DFT results

copper monoxide in I4/m, at 300 K
functional: r2SCAN meta-GGA
cubic anharmonicity of the forces at classical thermal amplitudes as a percentage of the harmonic term: 20
percent 4-phonon contribution to τ⁻¹ of heat-carrying phonons: 8
tunnelling contribution as a percentage of thermal conductivity: 1

hexagonal LiPd(10-11) on top of tetragonal Sn(101), coincidence cell 4
functional: r²SCAN+rVV10
ideal work of separation: 1.88 J/m²
shortest interfacial contact distance: 2.59 Å
work function of the film minus that of the substrate: -0.415 eV

PbB2HfO6 in R-3
functional: r2SCAN meta-GGA
remark: without LO-TO splitting
top zone-centre optical mode: 1250 cm⁻¹

La8In2Ga in Immm
functional: r2SCAN meta-GGA
n(La 5d) per atom summed over filled states: 2.2
La 5d-band center vs. EF (occupied states): -1.14 eV
n(La 4f) per atom summed over filled states: 0.1
La 4f-band center vs. EF (occupied states): -0.81 eV
n(In 5s) per atom summed over filled states: 1.1
In 5s-band center vs. EF (occupied states): -5.34 eV

YPt2Al in R-3m, (11-20) surface, 4.3 Å film
functional: HSE06 hybrid DFT
remark: doubtful: it includes the strain energy of another functional's geometry
specific surface energy: 1.45 J/m²

zirconium monosulfide in I4_1md, (101) face, top layer a half-occupied layer of S, then Zr, from the bulk band edges
functional: HSE06 hybrid DFT
CBM depth below vacuum: 3.37 eV

lithium nitridoferrate(III) in Ibam, at 300 K
functional: r2SCAN meta-GGA
cubic anharmonicity of the forces at classical thermal amplitudes as a percentage of the harmonic term: 18
percent 4-phonon contribution to τ⁻¹ of heat-carrying phonons: 7
tunnelling contribution as a percentage of thermal conductivity: 5

MgBe2H6 in Ibam
functional: r2SCAN meta-GGA
volume per atom: 9.6 Å3/atom

Pm-3m LaAlO3(100) on Pnma Cs2S(100)
functional: r²SCAN+rVV10
ideal work of separation: 1.18 J/m²
shortest interfacial contact distance: 2.84 Å
interfacial dipole: 0.991 eV

MgCdGe2As4 in I-4, at 3 GPa
functional: DD-r²SCANH
calculated band gap Eg: 1.40 eV

ZrOsSi in Pnma
functional: r²SCAN + spin-orbit coupling
remark: The undoped crystal's own electrons and holes change the coefficient by 10 μV/K or more up to 10²⁰ per cm³ at 300 K, up to 10²¹ at 600 K and up to 10²¹ at 900 K, and the second set's often at heavier doping and lower temperature too. Those values, of which some even have their sign reversed, hang on the overlap, and on giving electrons and holes the same relaxation time. HSE06 gives these bands a gap of 0.02 eV
intrinsic carrier concentration at room temperature: 1.6e+20 cm^-3
intrinsic carrier concentration at 600 K: 3.6e+20 cm^-3
intrinsic carrier concentration at 900 K: 7e+20 cm^-3

Pd3Zn2Si in Cmmm
functional: r2SCAN meta-GGA
free-carrier plasma energy without interband screening: 6.70 eV
lowest of the three principal unscreened plasma energies: 6.33 eV
lowest bulk plasmon energy: 17.61 eV
plasmonic FOM (−Re ε/Im ε) at 633 nm: 1.8
solar absorptance αs (opaque): 28 %
visible light transmission (VLT) through a 10 nm film: 56 %